Calculated properties

r2SCAN run on cubic ScNbOs₂ (space group Fm3̄m) finished: mass per unit volume = 13.36 g/cm³, E_coh = 7.19 eV/atom, electronic density of states at the Fermi level N(E_F) = 0.123 per eV per atom
r2SCAN+rVV10 run on orthorhombic BaThBr₆ (space group Pmma) finished: mass per unit volume = 5.67 g/cm³, formation energy ΔE_cp relative to the most competing phases = 45 meV atom⁻¹, E_coh = 4.33 eV/atom
r2SCAN run on cubic Ba₂MgTeO₆ (space group Fm3̄m) finished: mass per unit volume = 6.44 g/cm³, formation energy ΔE_cp relative to the most competing phases = -77 meV atom⁻¹, E_coh = 5.03 eV/atom
r2SCAN run on inverse spinel nickel indium sulfide (space group Imma) finished: mass per unit volume = 4.72 g/cm³, formation energy ΔE_cp relative to the most competing phases = -8 meV atom⁻¹, E_coh = 3.73 eV/atom; vs measured: NiIn2S4 (inverse spinel, Fd-3m): density 4.8 g/cm³